Simulation summary

DFT (r2SCAN) gives SnCd₃Zn₃Ge₅As₁₂ [P1] a unit-cell volume (Z = 1) of 584.0 Å³.
DFT (r2SCAN) gives Rh₆AlSi₄ [P6̄m2] a unit-cell volume of 152.4 Å³ and a number of atoms in the cell of 11.
DFT (r2SCAN) gives Sn₇Ir₂Ru [I4/mmm] a unit-cell volume (Z = 4) of 833.6 Å³ and a volume per atom of 20.84 Å³.
r2SCAN+rVV10 predicts that Cu₂NaO₂ [Pnma] has a unit-cell volume (20 atoms) of 230.6 Å³.
DFT (r2SCAN) predicts that Ho5Pd2In4 [Pbam] has a unit-cell volume (Z = 2) of 523.2 Å³.
SOGGA11 gives InAl3AsSb3 [Pmm2] a unit-cell volume of 232.2 Å³, a number of atoms in the cell of 8 and a volume per atom of 29.03 Å³.
DFT (r2SCAN) gives PuB2C [R-3m] a unit-cell volume (hexagonal axes) of 413.3 Å³ and a number of formula units Z of 9.
DFT (r2SCAN) predicts that Hg₂K₂Rb₂O [C2/m] has a unit-cell volume of 498.1 Å³ and a number of formula units Z of 2.